| Crystal | Symmetry | System | Functional | Remark | Result |
|---|---|---|---|---|---|
| NbVRu2 | P4/mmm, No. 123 | - | DFT-r2SCAN | - | V/N 15 Å3/atom |
| In2AsSe | P-3m1, No. 164 | - | HSE06+D3 | - | V/N 28 Å3/atom |
| C24H10F10Hg | P-1, No. 2 | - | r2SCAN with spin–orbit coupling | - | VB spin splitting 0.00 meV; k-linear spin-splitting coefficient of the valence band 0.00 eV Å; conduction-band spin splitting Δc 0.00 meV; conduction-band spin-splitting constant α 0.00 eV Å |
| Ra2AcAg5S6 | C2/m, No. 12 | - | r2SCAN+rVV10 | - | V/N 25 Å3/atom |
| La2O3(0001)–Cr(110) interface | - | - | r2SCAN+rVV10 | this method failed a lab check: a work of adhesion's change between two substrates | work of separation (WoS) 1.70 J/m2; metal–substrate work of adhesion Wa (not exceeding 2σ_metal) 1.70 J/m2; contact angle 117 ° |
| K2AsBr5 | C2, No. 5 | cell parameters taken from K2SbBr5 | DFT-HSE06 | - | computed Eg (direct) 3.041 eV |
| C13H18N2O7 | P1, No. 1 | - | r2SCAN+rVV10 | - | effective electron mass at 2° to the a direction 22 m_0 |
| amorphous Si2N2O | - | Ge on Si's site | DFT-HSE06 | this method missed its lab check in oxides; a learned potential made the glass; only 2 of 6 sites gave a value | SD of vertical charge transition level from E_VBM across defect sites (q: -2 → -1) 0.02 eV |
| Sc2BiO | P63/mmc, No. 194 | - | r2SCAN+rVV10 | - | density ρ 7.51 g/cm³; formation energy ΔEcp relative to the most competing phases 355 meV atom⁻¹; cohesive energy 5.19 eV per atom; density of states at the Fermi level 0.50 per eV per atom |
| TiCo2Al3 | P4/mmm, No. 123 | - | HSEsol | - | mean density of states in a window of roughly ±0.4 eV centred on EF 0.351 states/eV per atom |
| BaRu3Sn6 | Cmcm, No. 63 | - | DFT-r2SCAN | - | bulk resistivity times mean free path along the axis where the product is largest 316 ×10⁻¹⁶ Ω m² |
| Ru2CoCu | P-6m2, No. 187 | neutral Co-on-Cu antisite defect (Co_Cu), calculated in a cell of 36 atoms | DFT-r2SCAN | - | mean density of states in a window of roughly ±0.4 eV centred on EF 0.999 states/eV per atom; spin polarization ratio near the Fermi energy 11.49 %; maximum spin magnetic moment on a single atom 1.889 μB |
| Zr5Ru | P4/mmm | Ti substituting for Zr (site 3 of 3), 1 in 20 | DFT-PBEsol | - | substitutional energy 0.2 eV |
| Rb2HfCl4Br2 | I4/m, No. 87 | - | DFT (LDA) | - | lowest zone-center optical phonon frequency (negative if imaginary) 33.73 cm-1 |
| RbK2PuI8 | P-1, No. 2 | - | r2SCAN+U | - | average QTAIM charge of Rb 0.88 e; average QTAIM charge of K 0.85 e; average QTAIM charge of Pu 1.86 e; average QTAIM charge of I -0.56 e |
| SrMgSi | Pnma | - | DFT-HSE06 | - | computed Eg (direct) 0.431 eV |